Calculated properties

When N₅Sc₃Zr₂ (R3̄m) is calculated with r²SCAN, the net moment is 0.00 μB/formula unit.
We ran r²SCAN on TiWO4 (P21/m) and found that its net magnetic moment is 0.00 μB per formula unit.
We ran r2SCAN+rVV10 on AgGaS₄Zn₂ (I4̄2m) and found that its net moment per formula unit is 0.00 μB.
When B₄Ru₃ (P6₃/mmc) is calculated with revTPSS, the net magnetic moment is 0.00 μB/formula unit.
When NaNbO₂ (P6̄m2) is calculated with r²SCAN, the total spin moment per formula unit is 0.00 μB.
We ran GGA-PBE on Be₇Cr₆ (R3̄m) and found that its net moment is 0.00 μB/formula unit.
We ran r²SCAN on Fe₇Ge₆Zr₄ (Im3̄m) (remark: other calculations of this phase find no net moment) and found that its net magnetic moment is 16.82 μB per formula unit.
We ran r²SCAN on CrO₄W (Cmmm) (remark: not the ground state) and found that its magnetic moment is 3.23 μB/formula unit.
When BaIrP₂Rh (P3₁21) is calculated with r²SCAN, the total magnetic moment per formula unit is 0.00 μB.
We ran r²SCAN on cubic MgO₆Pb₂Te and found that its net magnetic moment is 0.00 μB per formula unit.
When H₃Na₂Pd (Immm) is calculated with r2SCANh, the magnetic moment per formula unit is 0.00 μB.
We ran HSE06+D3 on Cl₆Cu₂Zr (P3̄1m) and found that its net magnetic moment is 0.00 μB per formula unit.
We ran GGA-PBEsol on FeCuCo2Mn2Ni2 (P4mm) (remark: another spin order may be lower) and found that its magnetic moment is 13.12 μB per formula unit.
When MgO₆Sb₂ (P3̄1m) is calculated with r2SCAN+rVV10, the total spin moment is 0.00 μB/formula unit.
We ran GGA-PBE on STeV (P3̄m1) (remark: another spin order may be lower) and found that its total magnetic moment per formula unit is 0.60 μB.
When TaFe4Hg (F-43m) is calculated with AM05 (remark: another spin order may be lower), the total magnetic moment per formula unit is 6.75 μ_B.
When Al₂FeIr₂PdTi₂ (P4̄m2) is calculated with GGA-PBEsol (remark: another spin order may be lower), the total magnetic moment is 0.57 μB/formula unit.
When Cu₂FeGeS₄ (P4̄m2) is calculated with r²SCAN, the magnetic moment per formula unit is 0.00 μB.
We ran r2SCAN+rVV10 on Te₃ThTl₂ (C2/m) and found that its net magnetic moment is 0.00 μB per formula unit.
When BiPtS (P2₁3) is calculated with r²SCAN, the magnetic moment is 0.00 μB/formula unit.
We ran r²SCAN on AlCsSSe (Cc) and found that its magnetic moment per formula unit is 0.00 μB.
When BaLiLuS₃ (Cmcm) is calculated with HSE06+D3, the net magnetic moment is 0.00 μB/formula unit.
We ran r²SCAN on PtRh₃Si₄Y₂ (P4/nmm) and found that its total spin moment per formula unit is 0.00 μB.
We ran r²SCAN on Au₁₁Cu₅Pd₂Pt₂ (P4/mmm) and found that its total magnetic moment per formula unit is 0.00 μB.